Simulation summary

Formula & Symmetry & Method & Result \\
\hline
Hf2N6U3Zr & No. 12 & DFT (r2SCAN) & plasma frequency 3.99 eV; vF,rms 4.82 ×10⁵ m/s; bulk resistivity × electron mean free path 16.2 ×10⁻¹⁶ Ω m²; smallest intraband plasma frequency 3.83 eV; largest principal value of ωp 4.20 eV; product of bulk resistivity and mean free path (ρ0λ) along the optimal axis 14.8 ×10⁻¹⁶ Ω m² \\
La2Y2In3 & Cmmm & DFT (r2SCAN) & plasma frequency 2.65 eV; vF,rms 3.58 ×10⁵ m/s; bulk resistivity × electron mean free path 30.8 ×10⁻¹⁶ Ω m²; smallest intraband plasma frequency 1.31 eV; largest principal value of ωp 3.23 eV; product of bulk resistivity and mean free path (ρ0λ) along the optimal axis 20.8 ×10⁻¹⁶ Ω m² \\
NS2Ti6 & No. 12 & DFT (r2SCAN) & plasma frequency 2.55 eV; vF,rms 2.27 ×10⁵ m/s; bulk resistivity × electron mean free path 18.7 ×10⁻¹⁶ Ω m²; smallest intraband plasma frequency 2.19 eV; largest principal value of ωp 2.75 eV; product of bulk resistivity and mean free path (ρ0λ) along the optimal axis 16.4 ×10⁻¹⁶ Ω m² \\
MnMo3 & No. 223 & DFT (r2SCAN) & plasma frequency 2.46 eV; vF,rms 1.97 ×10⁵ m/s; bulk resistivity × electron mean free path 18.4 ×10⁻¹⁶ Ω m² \\
Al3AuTi2 & No. 194 & DFT (r2SCAN) & plasma frequency 2.93 eV; vF,rms 2.89 ×10⁵ m/s; bulk resistivity × electron mean free path 18.9 ×10⁻¹⁶ Ω m²; smallest intraband plasma frequency 2.25 eV; largest principal value of ωp 3.96 eV; product of bulk resistivity and mean free path (ρ0λ) along the optimal axis 11.0 ×10⁻¹⁶ Ω m² \\
BaInSnSr & No. 38 & DFT (r2SCAN) & plasma frequency 1.86 eV; vF,rms 3.44 ×10⁵ m/s; bulk resistivity × electron mean free path 50.9 ×10⁻¹⁶ Ω m²; smallest intraband plasma frequency 0.61 eV; largest principal value of ωp 2.87 eV; product of bulk resistivity and mean free path (ρ0λ) along the optimal axis 22.8 ×10⁻¹⁶ Ω m² \\
BaCuIrSr & No. 160 & r²SCAN+rVV10 & plasma frequency 2.14 eV; vF,rms 4.01 ×10⁵ m/s; bulk resistivity × electron mean free path 47.1 ×10⁻¹⁶ Ω m²; smallest intraband plasma frequency 1.90 eV; largest principal value of ωp 2.57 eV; product of bulk resistivity and mean free path (ρ0λ) along the optimal axis 35.7 ×10⁻¹⁶ Ω m² \\
Ag4Ba2Sn5 & No. 71 & DFT (r2SCAN) & plasma frequency 3.99 eV; vF,rms 6.40 ×10⁵ m/s; bulk resistivity × electron mean free path 22.0 ×10⁻¹⁶ Ω m²; smallest intraband plasma frequency 2.94 eV; largest principal value of ωp 5.23 eV; product of bulk resistivity and mean free path (ρ0λ) along the optimal axis 14.8 ×10⁻¹⁶ Ω m² \\
Co2RhSi2Y & No. 74 & DFT (r2SCAN) & plasma frequency 2.73 eV; vF,rms 4.58 ×10⁵ m/s; bulk resistivity × electron mean free path 32.5 ×10⁻¹⁶ Ω m²; smallest intraband plasma frequency 1.87 eV; largest principal value of ωp 3.75 eV; product of bulk resistivity and mean free path (ρ0λ) along the optimal axis 19.8 ×10⁻¹⁶ Ω m² \\
MgNi5Sc4 & No. 123 & DFT (r2SCAN) & plasma frequency 5.25 eV; vF,rms 5.38 ×10⁵ m/s; bulk resistivity × electron mean free path 9.96 ×10⁻¹⁶ Ω m²; smallest intraband plasma frequency 4.79 eV; largest principal value of ωp 5.46 eV; product of bulk resistivity and mean free path (ρ0λ) along the optimal axis 9.13 ×10⁻¹⁶ Ω m² \\
Ag2La5Pd5 & No. 12 & DFT (r2SCAN) & plasma frequency 2.68 eV; vF,rms 3.30 ×10⁵ m/s; bulk resistivity × electron mean free path 24.4 ×10⁻¹⁶ Ω m²; smallest intraband plasma frequency 2.13 eV; largest principal value of ωp 2.95 eV; product of bulk resistivity and mean free path (ρ0λ) along the optimal axis 20.1 ×10⁻¹⁶ Ω m² \\
In5Ga7 & P1 & DFT (r2SCAN) & plasma frequency 5.85 eV; vF,rms 9.19 ×10⁵ m/s; bulk resistivity × electron mean free path 14.1 ×10⁻¹⁶ Ω m²; smallest intraband plasma frequency 5.37 eV; largest principal value of ωp 6.35 eV; product of bulk resistivity and mean free path (ρ0λ) along the optimal axis 12.5 ×10⁻¹⁶ Ω m² \\
BiNPtSr2 & No. 123 & r²SCAN+rVV10 & plasma frequency 4.82 eV; vF,rms 9.19 ×10⁵ m/s; bulk resistivity × electron mean free path 19.7 ×10⁻¹⁶ Ω m²; smallest intraband plasma frequency 1.38 eV; largest principal value of ωp 8.11 eV; product of bulk resistivity and mean free path (ρ0λ) along the optimal axis 7.05 ×10⁻¹⁶ Ω m² \\
Ni3Pt4 & No. 146 & DFT (r2SCAN) & plasma frequency 4.34 eV; vF,rms 3.15 ×10⁵ m/s; bulk resistivity × electron mean free path 10.6 ×10⁻¹⁶ Ω m²; smallest intraband plasma frequency 4.19 eV; largest principal value of ωp 4.64 eV; product of bulk resistivity and mean free path (ρ0λ) along the optimal axis 9.81 ×10⁻¹⁶ Ω m² \\
AgAuRhSc & No. 47 & DFT (r2SCAN) & plasma frequency 3.23 eV; vF,rms 7.11 ×10⁵ m/s; bulk resistivity × electron mean free path 35.4 ×10⁻¹⁶ Ω m²; smallest intraband plasma frequency 3.00 eV; largest principal value of ωp 3.40 eV; product of bulk resistivity and mean free path (ρ0λ) along the optimal axis 32.8 ×10⁻¹⁶ Ω m² \\
Ba2GaMg4Zn3 & No. 115 & DFT (r2SCAN) & plasma frequency 3.48 eV; vF,rms 4.61 ×10⁵ m/s; bulk resistivity × electron mean free path 20.8 ×10⁻¹⁶ Ω m²; smallest intraband plasma frequency 2.20 eV; largest principal value of ωp 3.96 eV; product of bulk resistivity and mean free path (ρ0λ) along the optimal axis 16.4 ×10⁻¹⁶ Ω m² \\